DFT results

compound  symmetry  functional  result
B₄P₂NSb  P4̄m2  rev-vdW-DF2  volume of the conventional unit cell (8 atoms) 93.73 Å³
BaAl₂SnO₆  P4/mmm  GGA-PBEsol  volume of the conventional unit cell 107.6 Å³; number of formula units Z 1; volume per atom 10.76 Å³
BaAuGa₂  Cmcm  r2SCAN meta-GGA  volume of the conventional unit cell 397.3 Å³; number of formula units Z 4; volume per atom 24.83 Å³
K6Mn7Sb3O18  P-1  r2SCAN+U  volume of the conventional unit cell 964.2 Å³; number of atoms in the cell 68
TiMn2Ni4Al  P4/mmm  r2SCAN meta-GGA  volume of the conventional unit cell (Z = 1) 99.12 Å³
RbNa₅As₂  R3̄m  r2SCAN+rVV10  volume of the conventional unit cell (hexagonal axes) 1333 Å³; number of formula units Z 6
palladium  Im3̄m  GFN1-xTB (tight binding)  volume of the conventional unit cell 31.57 Å³; number of atoms in the cell 2
NaVO₃·H₂O  P2₁  r2SCAN meta-GGA  volume of the conventional unit cell (Z = 2) 175.5 Å³
Rb₂Pd₃S₄  Fddd  GGA-PBE  volume of the conventional unit cell 1872 Å³; number of formula units Z 8; volume per atom 26.00 Å³
Sc6Ni13Pt3Si7  R3m  r2SCAN meta-GGA  volume of the conventional unit cell (hexagonal axes, 87 atoms) 1157 Å³
HfRh  Pm3̄m  r2SCAN+rVV10  volume of the conventional unit cell 34.08 Å³; number of atoms in the cell 2
C₁₆H₈N₂  P1̄  PET-OMat-S+D3(BJ) (machine-learned potential)  volume of the conventional unit cell (Z = 1) 260.9 Å³; volume per atom 10.03 Å³